First-principles data

monoclinic Ta3Nb8 [C2/m] / DFT (PBEsol) / E_form 0.00 eV atom⁻¹
tetragonal HgCd2F6 [P4_2/mnm] / DFT (r2SCAN) / E_form -2.15 eV atom⁻¹